DFT results

With DFT-r2SCAN, we obtain for Y3Al4 (space group Immm) a volume of 23.1 Å³/atom. Calculations on SrAgCoF6 (space group P42nm) with r2SCAN+U yield a formation energy of -2.60 eV/atom. Calculations on HfZr2Pd3Pt6 (space group P4/mmm) (spin-orbit: if heavy) with the bands' velocities (r2SCAN, with PBEsol's spin-orbit correction) yield a plasma energy in r2SCAN, with any correction for spin-orbit coupling of 2.07 eV. Calculations on C20H40Ag2N2O6S8 (space group P-1) with r2SCAN+rVV10 yield a volume of 9.5 Å³/atom.